Simulation summary

According to r2SCAN meta-GGA, BaPd$_2$P$_2$ [I4/mmm] has a ΔE$_f$ of -0.84 eV/atom.

According to r2SCAN meta-GGA, Ca$_3$TlAs [Cmcm] has a ΔE$_f$ of -0.82 eV/atom.

According to optB88-vdW, VAlN$_2$ [P-4m2] (remark: doubtful: it includes the strain energy of another functional's geometry) has a ΔE$_f$ of -1.12 eV/atom.

According to r2SCAN meta-GGA, AgCd$_2$InS$_4$ [Pmn2$_1$] has a ΔE$_f$ of -0.69 eV/atom.

According to GGA-PBE, CsB$_3$S$_5$ [P-42$_1$m] has a ΔE$_f$ of -0.64 eV/atom.

According to r2SCAN meta-GGA, Rb3LuGe3O9 [Cmcm] has a ΔE$_f$ of -2.20 eV/atom.

At the GGA-PBEsol level, parascandolaite (KMgF$_3$) shows a ΔE$_f$ of -3.29 eV/atom.

According to r2SCAN meta-GGA, CaWO$_4$ [P2/c] has a ΔE$_f$ of -2.84 eV/atom. In experiments on CaWO4 (I41/a), the formation enthalpy is -392.5 kcal/mol (298 K).

At the GGA-PBEsol level, Li$_8$Pb$_5$ [I4/mmm] shows a ΔE$_f$ of -0.31 eV/atom.

At the GGA-PBE level, YFe$_4$Al$_8$ [I4/mmm] shows a ΔE$_f$ of -0.43 eV/atom.

At the MACE-MPA-0 (machine-learned potential) level, Cu$_6$PdRhN$_2$ [P4/mmm] (superlattice with a 2 + 2 repeat) shows a ΔE$_f$ of 0.21 eV/atom.

According to r2SCAN meta-GGA, La$_2$O$_2$Se [P-3m1] has a ΔE$_f$ of -3.41 eV/atom.

According to r2SCAN+rVV10, WMoS$_3$ [R3m] has a ΔE$_f$ of -0.55 eV/atom.

According to r2SCAN+rVV10, Cu2Al3 [P-3m1] has a ΔE$_f$ of -0.18 eV/atom.

According to r2SCAN meta-GGA, RbPt$_4$Si$_4$ [I4/m] has a ΔE$_f$ of -0.72 eV/atom.

According to r2SCAN meta-GGA, Rb3BiF6 [P-31c] has a ΔE$_f$ of -2.80 eV/atom.

According to HSEsol, Cu2CdSiSe4 [I-4] has a ΔE$_f$ of -0.51 eV/atom.

According to r2SCAN meta-GGA, LiLa$_2$NiO$_5$ [Cmcm] has a ΔE$_f$ of -2.65 eV/atom.

According to r2SCAN+rVV10, BaH(BH$_4$) [F-43m] has a ΔE$_f$ of -0.50 eV/atom.

According to rev-vdW-DF2, Zr$_2$CN [R-3m] has a ΔE$_f$ of -1.56 eV/atom.

At the HSE06 hybrid DFT level, Na3BiO4 [P2/c] shows a ΔE$_f$ of -1.35 eV/atom. When it is measured, the formation enthalpy is -1.56 eV/atom (298 K).

According to r2SCAN+U, Rb$_2$FeAuF$_6$ [C2/m] has a ΔE$_f$ of -2.40 eV/atom.

According to r2SCAN meta-GGA, ScGa$_2$Al$_3$ [P4/mmm] has a ΔE$_f$ of -0.26 eV/atom.

At the HSE06 hybrid DFT level, Hf2NbO5N [Cc] shows a ΔE$_f$ of -2.92 eV/atom.